Calculated properties

Task: estimate the r2SCAN result for Dy4InRh in #216.
Answer: interstitial electron count per f.u. 0.04

Q: What does r2SCAN give for InLa4Pd in #216?
A: The interstitial electron count per f.u. is 0.03.

Q: What does r2SCAN give for Al15Mg2Sr2 in #166?
A: The interstitial electron count per f.u. is 0.05.

Q: What does r2SCAN give for AgLa4Mg in #123?
A: The interstitial electron count per f.u. is 0.02.

Q: What does r2SCAN give for AuSc3Zn in #63?
A: The interstitial electron count per f.u. is 0.24.